The (110) surface plane of B27 titanium monosilicide (6.3 Å thick film) was studied in vdW-DF-cx (remark: doubtful: it includes the strain energy of another functional's geometry), where its specific surface energy equals 2.26 J m-2.